formula, space group, method, result
Nb10Ge6N, P-31m, r2SCAN, average Bader charge of Nb 0.91 e; average Bader charge of Ge -1.24 e; average Bader charge of N -1.71 e
La₃RhGa, "C2/m, No. 12", r2SCAN, average Bader charge of La 1.03 e; average Bader charge of Rh -1.57 e; average Bader charge of Ga -1.53 e
Rb₂SnSb₂Se₆, "P3̄, No. 147", r2SCAN+rVV10, average Bader charge of Rb 0.81 e; average Bader charge of Sn 1.41 e; average Bader charge of Sb 0.91 e; average Bader charge of Se -0.81 e
AgNi(SO₄)₂, "P1̄, No. 2", r2SCAN+U, average Bader charge of Ag 1.07 e; average Bader charge of Ni 1.50 e; average Bader charge of S 4.08 e; average Bader charge of O -1.34 e
BaPd2O3, I41/amd, r2SCAN, average Bader charge of Ba 1.55 e; average Bader charge of Pd 0.81 e; average Bader charge of O -1.05 e
HfNbFe2, P4/mmm, r2SCAN, average Bader charge of Hf 1.23 e; average Bader charge of Nb 0.78 e; average Bader charge of Fe -1.00 e
ZrCrPt₁₄, "P4/mmm, No. 123", r2SCAN, average Bader charge of Zr 1.94 e; average Bader charge of Cr 1.22 e; average Bader charge of Pt -0.23 e
LaAu₃Bi, "Cmcm, No. 63", r2SCAN, average Bader charge of La 1.73 e; average Bader charge of Au -0.74 e; average Bader charge of Bi 0.49 e
AgCuCrF₆, "C2/c, No. 15", r2SCAN+U, average Bader charge of Ag 0.86 e; average Bader charge of Cu 1.44 e; average Bader charge of Cr 2.05 e; average Bader charge of F -0.72 e
K₂AgNiBr₆, "I4/m, No. 87", r2SCAN+U+rVV10, average Bader charge of K 0.87 e; average Bader charge of Ag 0.65 e; average Bader charge of Ni 0.99 e; average Bader charge of Br -0.56 e
NiTeS₂, "R3̄m, No. 166", r2SCAN, average Bader charge of Ni 0.80 e; average Bader charge of Te 0.41 e; average Bader charge of S -0.60 e
V₁₂Ge₃P, "Pmmm, No. 47", r2SCAN, average Bader charge of V 0.49 e; average Bader charge of Ge -1.41 e; average Bader charge of P -1.66 e